Computed values

compound & space group & functional & plasma frequency [eV] & rms Fermi velocity [×10⁵ m/s] & resistivity times mean free path [×10⁻¹⁶ Ω m²] & lowest plasma frequency [eV] & highest plasma frequency [eV] & resistivity times mean free path along best axis [×10⁻¹⁶ Ω m²] \\
\hline
KMn5Se8 & C2/m, no. 12 & r²SCAN & 1.63 & 2.28 & 47.6 & 1.30 & 1.98 & 37.4 \\